FrAmS2 [R-3m]
functional: r2SCAN+rVV10
unscreened free-electron (Drude) plasma energy: 1.25 eV
lowest of the three principal unscreened plasma energies: 0.35 eV
lowest plasmon energy: 18.36 eV
solar absorptance of an opaque sample: 82 %
visible transmittance T_vis at a film thickness of 10 nm: 73 %
energy width ΔE of the hyperbolic window: 0.13 eV

L10 FePt [P4/mmm]
functional: DFT (r2SCAN)
unscreened free-electron (Drude) plasma energy: 6.93 eV
lowest of the three principal unscreened plasma energies: 6.75 eV
solar absorptance of an opaque sample: 38 %
visible transmittance T_vis at a film thickness of 10 nm: 15 %
energy width ΔE of the hyperbolic window: 0.00 eV
absorptive part ε2 of the interband dielectric function averaged from 800 to 2500 nm: 13

BaCu5Au7 [Imm2]
functional: DFT (r2SCAN)
unscreened free-electron (Drude) plasma energy: 4.33 eV
lowest of the three principal unscreened plasma energies: 3.67 eV
plasmonic quality factor −ε1/ε2 at 633 nm: 0.68
solar absorptance of an opaque sample: 32 %
visible transmittance T_vis at a film thickness of 10 nm: 32 %
energy width ΔE of the hyperbolic window: 0.00 eV

Ca2PdCu3As4 [P-4m2]
functional: DFT (r2SCAN)
unscreened free-electron (Drude) plasma energy: 4.27 eV
lowest of the three principal unscreened plasma energies: 3.41 eV
lowest plasmon energy: 15.06 eV
plasmonic quality factor −ε1/ε2 at 633 nm: 0.15
solar absorptance of an opaque sample: 42 %
visible transmittance T_vis at a film thickness of 10 nm: 50 %

La6Zn5Al [Cmmm]
functional: DFT (r2SCAN)
unscreened free-electron (Drude) plasma energy: 3.49 eV
lowest plasmon energy: 11.80 eV
plasmonic quality factor −ε1/ε2 at 633 nm: 0.20
solar absorptance of an opaque sample: 38 %
visible transmittance T_vis at a film thickness of 10 nm: 20 %
energy width ΔE of the hyperbolic window: 0.00 eV

Mg5Ni9P7 [P-6]
functional: DFT (r2SCAN)
unscreened free-electron (Drude) plasma energy: 1.83 eV
lowest of the three principal unscreened plasma energies: 1.21 eV
lowest plasmon energy: 19.46 eV
plasmonic quality factor −ε1/ε2 at 633 nm: 0.02
solar absorptance of an opaque sample: 49 %
visible transmittance T_vis at a film thickness of 10 nm: 38 %

Ba2Au4ZnSn3 [P-4m2]
functional: DFT (r2SCAN)
unscreened free-electron (Drude) plasma energy: 4.44 eV
lowest of the three principal unscreened plasma energies: 3.76 eV
lowest plasmon energy: 10.71 eV
plasmonic quality factor −ε1/ε2 at 633 nm: 0.24
solar absorptance of an opaque sample: 40 %
visible transmittance T_vis at a film thickness of 10 nm: 26 %

IrSn2 [Cmce]
functional: DFT (r2SCAN)
unscreened free-electron (Drude) plasma energy: 4.04 eV
lowest of the three principal unscreened plasma energies: 2.03 eV
lowest plasmon energy: 16.52 eV
solar absorptance of an opaque sample: 47 %
visible transmittance T_vis at a film thickness of 10 nm: 32 %
energy width ΔE of the hyperbolic window: 0.00 eV

BaAu2Ga2Sn [P-3m1]
functional: DFT (r2SCAN)
unscreened free-electron (Drude) plasma energy: 5.38 eV
lowest of the three principal unscreened plasma energies: 2.76 eV
lowest plasmon energy: 11.32 eV
plasmonic quality factor −ε1/ε2 at 633 nm: 0.70
solar absorptance of an opaque sample: 32 %

Ca2Ir4InSn3 [P-4m2]
functional: DFT (r2SCAN)
unscreened free-electron (Drude) plasma energy: 3.62 eV
lowest of the three principal unscreened plasma energies: 2.82 eV
lowest plasmon energy: 13.44 eV
plasmonic quality factor −ε1/ε2 at 633 nm: 0.24
solar absorptance of an opaque sample: 40 %
visible transmittance T_vis at a film thickness of 10 nm: 28 %

Pt5AgGe [P4/mmm]
functional: DFT (r2SCAN)
unscreened free-electron (Drude) plasma energy: 5.91 eV
lowest of the three principal unscreened plasma energies: 5.66 eV
lowest plasmon energy: 22.67 eV
plasmonic quality factor −ε1/ε2 at 633 nm: 0.61
solar absorptance of an opaque sample: 30 %
visible transmittance T_vis at a film thickness of 10 nm: 23 %

La8Au2Si [C2/m]
functional: DFT (r2SCAN)
unscreened free-electron (Drude) plasma energy: 2.39 eV
lowest of the three principal unscreened plasma energies: 2.20 eV
lowest plasmon energy: 11.55 eV
plasmonic quality factor −ε1/ε2 at 633 nm: 0.43
solar absorptance of an opaque sample: 34 %
visible transmittance T_vis at a film thickness of 10 nm: 22 %

Ba2MgPd4Bi3 [P-4m2]
functional: r2SCAN+rVV10
unscreened free-electron (Drude) plasma energy: 3.62 eV
lowest of the three principal unscreened plasma energies: 2.28 eV
lowest plasmon energy: 10.84 eV
plasmonic quality factor −ε1/ε2 at 633 nm: 0.41
solar absorptance of an opaque sample: 46 %
visible transmittance T_vis at a film thickness of 10 nm: 45 %

InMo3Te3 [P63/m]
functional: r2SCAN+rVV10
unscreened free-electron (Drude) plasma energy: 1.55 eV
lowest of the three principal unscreened plasma energies: 0.24 eV
lowest plasmon energy: 0.57 eV
interband absorption onset energy: 0.90 eV
transparency bandwidth above the plasmon resonance: 0.33 eV
solar absorptance of an opaque sample: 54 %

WNi4Ir [F-43m]
functional: DFT (r2SCAN)
unscreened free-electron (Drude) plasma energy: 3.45 eV
lowest plasmon energy: 17.87 eV
plasmonic quality factor −ε1/ε2 at 633 nm: 0.20
solar absorptance of an opaque sample: 32 %
visible transmittance T_vis at a film thickness of 10 nm: 11 %
absorptive part ε2 of the interband dielectric function averaged from 800 to 2500 nm: 69

TaCoIr2 [P4/mmm]
functional: DFT (r2SCAN)
unscreened free-electron (Drude) plasma energy: 4.16 eV
lowest of the three principal unscreened plasma energies: 3.94 eV
lowest plasmon energy: 15.69 eV
solar absorptance of an opaque sample: 42 %
visible transmittance T_vis at a film thickness of 10 nm: 14 %
energy width ΔE of the hyperbolic window: 0.00 eV